DFT results

## Ca4NiCu3 in Pmm2, no. 25
DFT (r2SCAN) results
remark: metallic, and in good metals electrons carry most of the heat
B/G: 1.91
speed of longitudinal sound waves: 4.38 km s⁻¹
shear sound velocity: 2.43 km s⁻¹
average elastic wave velocity v_m: 2.71 km s⁻¹
characteristic Debye temperature Θ: 283 K
κ_L,min: 0.64 W/(m·K)

## LaIrAs in I41md
DFT (r2SCAN) results
La-5d N(E_F) per eV per La atom: 0.41
La-4f N(E_F) per eV per La atom: 0.075
Ir-5d N(E_F) per eV per Ir atom: 0.56
As-4s N(E_F) per eV per As atom: 0.022
As-4p N(E_F) per eV per As atom: 0.37